First-principles data

[DFT-HSE06] TaTiVCu [Ama2]: cell volume V (16 atoms) = 238.4 Å³
[DFT-PBE] Al2PAs [R3m]: volume of the conventional unit cell (hexagonal axes) = 266.5 Å³, number of formula units Z = 3
[DFT-PBE] Pd2Co3 [R-3m]: unit cell volume (hexagonal axes, 15 atoms) = 193.6 Å³
[PET-OMAD-S (machine-learned potential)] W2TeO9 [Cmmm]: conventional cell volume (Z = 2) = 365.3 Å³
[DFT-r2SCAN] AgTh2(PO4)3 [Cc]: cell volume = 956.9 Å³, number of atoms in the cell = 72
[PBE+D3(BJ)] SnSSe [P63mc]: volume of the conventional unit cell = 143.8 Å³, number of formula units Z = 2
[DFT-PBEsol] Mg2HfB6 [Cmmm]: unit cell volume = 171.9 Å³, number of atoms in the cell = 18
[DFT-r2SCAN] Sc2Co4Ga3 [Cmce]: unit-cell volume (Z = 4) = 518.4 Å³, volume per atom = 14.40 Å³
[PET-OMat-S (machine-learned potential)] Rb2SnF6 [P-3m1]: unit cell volume = 164.3 Å³, number of formula units Z = 1
[DFT-PBEsol] Ca3MgC6 [Pm]: conventional cell volume = 154.5 Å³, number of atoms in the cell = 10
[DFT (LDA)] CdScHf2N2 [P63/mmc]: unit cell volume (12 atoms) = 171.2 Å³
[DFT-r2SCAN] L12 MnPt3: unit cell volume (Z = 1) = 59.72 Å³